{"formula": "NaGaAs", "sg": "C2/m", "xc": "HSE", "cell volume (Z = 4) [Å³]": 281.0}
{"formula": "AlZr2SiTe2", "sg": "P-4m2", "xc": "r2SCAN+rVV10", "unit cell volume [Å³]": 128.6, "number of formula units Z": 1, "volume per atom [Å³]": 21.43}